Within r2SCAN+SOC, SnSi₄C₅ [Imm2] is found to have a volume of the unit cell (20 atoms) of 226.2 Å³ and a volume per atom of 11.31 Å³.
Within PBEsol, Mo₃W [P-1] is found to have a unit-cell volume (8 atoms) of 123.1 Å³.
La2Ir2GeSi [P4mm] was studied in PBEsol, where its unit cell volume equals 125.7 Å³ and its number of atoms in the cell equals 6.
GeTiSe₃ [R-3] was studied in rVV10, where its conventional cell volume (hexagonal axes) equals 707.8 Å³, its number of formula units Z equals 6 and its volume per atom equals 23.59 Å³.